Mo3S4 (P-1) | r²SCAN | unit-cell volume 227.8 Å³ | number of formula units Z 2
BeGa2Te4 (I-4, tetragonal) | r²SCAN+rVV10 | conventional cell volume (Z = 2) 396.5 Å³ | volume per atom 28.32 Å³
NaBiCd2F8 (I4/mmm, tetragonal) | r²SCAN | unit cell volume 324.7 Å³ | number of formula units Z 2 | volume per atom 13.53 Å³
K2GaF5 (I4mm, tetragonal) | r²SCAN+rVV10 | conventional cell volume 265.3 Å³ | number of formula units Z 2
Mg3IrGa3Ge2 (P-62m) | DFT-LDA | unit cell volume 154.4 Å³ | number of formula units Z 1 | volume per atom 17.15 Å³
W2Tc2O13 (C2, monoclinic) | r²SCAN+U+rVV10 | cell volume 495.7 Å³ | number of formula units Z 2
indium monoantimonide (C2/m, monoclinic) | DFT-LDA | cell volume (4 atoms) 104.2 Å³ | volume per atom 26.05 Å³
Ti2MnFe3 (P63/mmc, hexagonal) | r²SCAN | unit cell volume (Z = 2) 162.2 Å³
C12H4I4O2S4 (P-1) | rVV10 | unit cell volume (Z = 1) 434.7 Å³
chalcopyrite CuBSe2 | r²SCAN | unit-cell volume 270.3 Å³ | number of formula units Z 4 | volume per atom 16.90 Å³
SrBiCuS3 (Pnma, orthorhombic) | r²SCAN | conventional cell volume 538.8 Å³ | number of formula units Z 4
Hf3TeSe5 (P31m, trigonal) | r²SCAN+rVV10 | volume of the unit cell 238.0 Å³ | number of atoms in the cell 9
HfTe4 (P4/mcc, tetragonal) | HSE | unit cell volume (10 atoms) 317.6 Å³
CdZnSiS4 (Imma, orthorhombic) | RPBE+D3 | cell volume V 546.7 Å³ | number of formula units Z 4
LiBiTe2 (I41/amd, tetragonal) | GGA-PBEsol | cell volume V 463.4 Å³ | number of atoms in the cell 16 | volume per atom 28.96 Å³
MgZnCo2F10 (C2) | GGA-PBEsol | unit cell volume 337.9 Å³ | number of formula units Z 2